According to r²SCAN, H_{i} in Al2Ga2Ni11Fe [P4/mmm, No. 123] has a binding energy of a single interstitial H atom of 0.31 eV, an effective volume of one added hydrogen atom of 1.9 Å³, a H-induced change in net cell magnetic moment (one atom added) of -0.66 μB and a net magnetic moment reduction caused by one added H atom of 0.66 μB.